Calculated properties

[DFT-r2SCAN] Cs5Au2Po (I4/mcm): worst-axis resistivity scaling figure of merit ρ_0 × λ = 87.9 ×10⁻¹⁶ Ω m²
[DFT-r2SCAN] Pt2Cu intermetallic (I4/mmm, No. 139): ρ(300 K) = 10.5 μΩ cm
[DFT-HSE06] SrAu4Sn intermetallic (F-43m, No. 216): computed electronic band gap E_g with SOC included = 0.00 eV
[DFT-HSE06] EuCoRh4P2 (Immm): average DOS within approximately ±0.2 eV of the Fermi level = 0.600 states/eV per atom, spin polarization near the Fermi level = 9.46 %, maximum local spin moment = 6.718 Bohr magnetons
[r²SCAN+rVV10] Nb5B6(010) [Cmmm] on ZrO2(001) [P42/nmc]: d_min (film–substrate) = 2.02 angstrom, dipole potential step across the interface = -0.46 eV
[BEEF-vdW] lead manganese fluoride PbMnF6 (R-3, No. 148): net spin moment = 0.38 μ_B/atom
[DFT-PBEsol] TiNbSi4 (C2/m), (001) surface, 14.3 Å film: average DOS within approximately ±0.2 eV of the Fermi level = 0.449 states/eV per atom
[DFT-r2SCAN] ZrTi4Rh intermetallic (C2/m, No. 12): Drude plasma frequency = 3.10 eV, RMS Fermi velocity = 2.75 ×10⁵ m/s, λ × ρ_0 = 15.4 ×10⁻¹⁶ Ω m², minimum plasma frequency = 2.27 eV, ω_p,max = 3.68 eV, resistivity–mean free path product along the best axis = 11.7 ×10⁻¹⁶ Ω m²
[DFT-r2SCAN] Sr3CeNp2N6 (C2/m): volume per atom = 16.9 Å^3/atom
[HSE06, corrected for spin-orbit coupling] lanthanum copper oxytelluride (LaCuOTe) (P4/nmm, No. 129): formation energy from the elements = -2.07 eV atom⁻¹
[r²SCAN+rVV10 shifted to the HSE06 gap] thallium neptunium plutonium sulfide Tl2NpPu2S6 (C2/m, No. 12): static refractive index n(0) = 2.59, optical permittivity ε_opt = 6.69, optical constant n at 589 nm = 3.26, optical anisotropy Δn in the long-wavelength limit = 0.345, Δn(589 nm) = 1.258, direct absorption onset at α = 1 μm⁻¹ = 1.85 eV
[r²SCAN+rVV10] TiTeSe4 (C2/m, No. 12): energy of exfoliation = 18.7 meV Å⁻², E_exf = 78 meV/atom, E_exf (lower-energy stacking) = 19.0 meV Å⁻²